Calculated properties

DFT-r2SCAN gives tetragonal Au6CuIn2 (P4_2/mnm) a principal component of the electric field gradient at the copper site of -2.05 ×10²¹ V/m², a η of the EFG at Cu of 0.43, a Cu quadrupolar coupling magnitude of 10.9 MHz, a highest nuclear quadrupole resonance frequency of copper of 5.62 MHz, a principal component of the electric field gradient at the indium site of -2.60 ×10²¹ V/m² and a η of the EFG at In of 0.97.

DFT-r2SCAN predicts that orthorhombic CuPdPtS4 (Imma) has a principal component of the electric field gradient at the copper site of -0.57 ×10²¹ V/m², a η of the EFG at Cu of 0.17, a Cu quadrupolar coupling magnitude of 3.02 MHz and a highest nuclear quadrupole resonance frequency of copper of 1.52 MHz.

r2SCAN+rVV10 predicts that monoclinic SnBr4 (tin(IV) bromide) (P2_1/c) has a principal component of the electric field gradient at the tin site of -0.61 ×10²¹ V/m² and a η of the EFG at Sn of 0.85.

DFT-r2SCAN predicts that monoclinic Al8Rh2Si (C2/m) has a principal component of the electric field gradient at the rhodium site of -2.69 ×10²¹ V/m², a η of the EFG at Rh of 0.52, a principal component of the electric field gradient at the silicon site of -2.18 ×10²¹ V/m² and a η of the EFG at Si of 0.86.

DFT-r2SCAN predicts that tetragonal AlAu2Ti (P4/mmm) has a principal component of the electric field gradient at the titanium site of 1.87 ×10²¹ V/m², a η of the EFG at Ti of 0.00, a Ti quadrupolar coupling magnitude of 11.2 MHz, a highest nuclear quadrupole resonance frequency of titanium of 2.40 MHz and a principal component of the electric field gradient at the aluminum site of -0.04 ×10²¹ V/m².

r2SCAN+rVV10 predicts that tetragonal Br6Fr3La (P4_2/m) has a principal component of the electric field gradient at the lanthanum site of -2.87 ×10²¹ V/m², a η of the EFG at La of 0.40, a La quadrupolar coupling magnitude of 14.3 MHz and a highest nuclear quadrupole resonance frequency of lanthanum of 3.01 MHz.

DFT-r2SCAN predicts that hexagonal InIrZr (P-62m) has a principal component of the electric field gradient at the zirconium site of -3.97 ×10²¹ V/m², a η of the EFG at Zr of 0.71, a Zr quadrupolar coupling magnitude of 16.9 MHz, a highest nuclear quadrupole resonance frequency of zirconium of 4.69 MHz, a principal component of the electric field gradient at the indium site of 10.1 ×10²¹ V/m² and a η of the EFG at In of 0.35.

r2SCAN+rVV10 predicts that AgPSe4 (C2/c) has a principal component of the electric field gradient at the silver site of 8.72 ×10²¹ V/m², a η of the EFG at Ag of 0.40, a principal component of the electric field gradient at the phosphorus site of -4.62 ×10²¹ V/m² and a η of the EFG at P of 0.58.

DFT-r2SCAN gives hexagonal Al3FeSi2Ti3 (P-62m) a principal component of the electric field gradient at the aluminum site of -1.87 ×10²¹ V/m², a η of the EFG at Al of 0.23, an Al quadrupolar coupling magnitude of 6.64 MHz, a highest nuclear quadrupole resonance frequency of aluminum of 1.97 MHz, a principal component of the electric field gradient at the silicon site of -0.89 ×10²¹ V/m² and a η of the EFG at Si of 0.00.

DFT-r2SCAN gives rhombohedral Ba4Ir3MgO12 (R-3m) a principal component of the electric field gradient at the magnesium site of 0.24 ×10²¹ V/m², a η of the EFG at Mg of 0.00, a Mg quadrupolar coupling magnitude of 1.15 MHz and a highest nuclear quadrupole resonance frequency of magnesium of 0.344 MHz.

DFT-r2SCAN gives monoclinic NbPt7 (C2/m) a principal component of the electric field gradient at the niobium site of 2.03 ×10²¹ V/m², a η of the EFG at Nb of 0.66, a Nb quadrupolar coupling magnitude of 15.7 MHz and a highest nuclear quadrupole resonance frequency of niobium of 2.52 MHz.

DFT-r2SCAN gives Sr2RhPd3Ga4 (P-4m2) a principal component of the electric field gradient at the strontium site of -0.76 ×10²¹ V/m², a η of the EFG at Sr of 0.94, a Sr quadrupolar coupling magnitude of 5.59 MHz, a highest nuclear quadrupole resonance frequency of strontium of 0.862 MHz, a principal component of the electric field gradient at the rhodium site of 2.89 ×10²¹ V/m² and a η of the EFG at Rh of 0.00.

DFT-r2SCAN gives hexagonal Al3IrPd2Y3 (P-62m) a principal component of the electric field gradient at the yttrium site of 3.55 ×10²¹ V/m², a η of the EFG at Y of 0.21, a principal component of the electric field gradient at the palladium site of 11.1 ×10²¹ V/m², a η of the EFG at Pd of 0.00, a Pd quadrupolar coupling magnitude of 177 MHz and a highest nuclear quadrupole resonance frequency of palladium of 53.2 MHz.

DFT-r2SCAN predicts that rhombohedral IrO6Sr3 (R-3) has a principal component of the electric field gradient at the strontium site of -3.28 ×10²¹ V/m², a η of the EFG at Sr of 0.77, a Sr quadrupolar coupling magnitude of 24.2 MHz and a highest nuclear quadrupole resonance frequency of strontium of 3.83 MHz.

DFT-r2SCAN predicts that hexagonal CoMnSi (P-62m) has a principal component of the electric field gradient at the manganese site of -1.21 ×10²¹ V/m², a η of the EFG at Mn of 0.08, a Mn quadrupolar coupling magnitude of 9.66 MHz, a highest nuclear quadrupole resonance frequency of manganese of 2.89 MHz, a principal component of the electric field gradient at the cobalt site of 1.89 ×10²¹ V/m² and a η of the EFG at Co of 0.84.

DFT-r2SCAN gives monoclinic CaSn2Zn2 (P2_1/m) a principal component of the electric field gradient at the calcium site of 0.56 ×10²¹ V/m², a η of the EFG at Ca of 0.27, a Ca quadrupolar coupling magnitude of 0.551 MHz and a highest nuclear quadrupole resonance frequency of calcium of 0.117 MHz.